Calculated properties

formula & space group & theory & result \\
\hline
KPt2As2 & P21/m & r²SCAN & mass density 9.46 g/cm3; cohesive energy (E$_{coh}$) 4.06 eV atom⁻¹; electronic DOS g(E$_{F}$) 0.35 per eV per atom \\
ZrCuSiAs-type LaMnAsO & P4/nmm & r²SCAN & mass density 6.15 g/cm3; energy relative to competing phases -190 meV per atom; cohesive energy (E$_{coh}$) 5.42 eV atom⁻¹ \\